Simulation summary

r2SCAN meta-GGA gives TlMo6O17 (space group P-3m1) a total magnetic moment of 0.00 μB/formula unit.
GGA-PBEsol predicts that CoNi₄ (space group I4/m) has a magnetic moment of 4.10 μB/formula unit.
r²SCAN+rVV10 gives CsKC₄Bi₃Se (space group Pm) a total spin moment per formula unit of 0.00 μB.
r2SCAN meta-GGA predicts that Tl₂Sr₃Mn₄O₁₂ (space group C2/m) has a total magnetic moment per formula unit of 0.00 Bohr magnetons.
r²SCAN+U gives Ag₂Cu₉AuO₆ (space group P-3m1) a magnetic moment of 0.00 μB per formula unit.
r2SCAN meta-GGA gives beta-ZrNiH (space group Cmcm) a net moment of 0.00 μB/formula unit.
r2SCAN meta-GGA predicts that CaCo₂Ge₂ (space group I4/mmm) (remark: the magnetic order is undecided) has a total magnetic moment of 0.00 μB/formula unit.
HSE06+D3 predicts that MoO3 (space group P21) has a magnetic moment per formula unit of 0.00 μB.
r²SCAN+rVV10 gives Sc₂BiTe (space group P-6m2) a magnetic moment of 0.00 μB/formula unit.
r2SCAN meta-GGA predicts that Fe₅Co₂Al₇ (space group C2/m) has a net moment per formula unit of 8.88 μB.
r2SCAN meta-GGA gives Ru₃AuAl₄ (space group Pmmm) a magnetic moment of 0.00 μB per formula unit.
r2SCAN meta-GGA gives ZrIrAl₅ (space group P4/mmm) a net moment per formula unit of 0.00 μB.